DFT results

r2SCAN gives Sc₃HfN₄ [Cmmm, orthorhombic] a volume of the unit cell (16 atoms) of 182.4 Å³.

r2SCAN gives Y6AlGaN2 [Fm-3m] a volume of the unit cell of 859.0 Å³ and a number of formula units Z of 4.

PET-OMat-S (machine-learned potential) gives CaNi4Sb2 [P42/mnm] a volume of the unit cell (14 atoms) of 231.7 Å³.

TM predicts that TaP [I4₁md, tetragonal] has a volume of the unit cell (Z = 4) of 124.0 Å³.

SevenNet-0 (machine-learned potential) predicts that FePd₂Ag [P4/mmm, tetragonal] (remark: doubtful: it relaxed to a cell whose proportions differ from the given one's by over 8%) has a volume of the unit cell (4 atoms) of 61.35 Å³.

PET-OMat-S (machine-learned potential) gives HfSiC₂ [R3m, rhombohedral] a volume of the unit cell (hexagonal axes, Z = 3) of 160.1 Å³.

GAM predicts that YGa₂ [I4₁/amd, tetragonal] has a volume of the unit cell (12 atoms) of 256.9 Å³ and a volume per atom of 21.41 Å³.

PET-OMat-S (machine-learned potential) predicts that CsGdS₂ [P6₃/mmc, hexagonal] has a volume of the unit cell (8 atoms) of 240.5 Å³ and a volume per atom of 30.07 Å³.